First-principles data

Calculations on CuIn₂Y (I4/mmm, #139) with r²SCAN yield a reflectance (450 nm) of 62 %, a reflectance (550 nm) of 63 %, a reflectance (633 nm) of 61 % and a reflectance (650 nm) of 61 %. With r²SCAN+rVV10, we obtain for C12H10Cl3N2Sb (P-1) a bulk modulus of 18 GPa.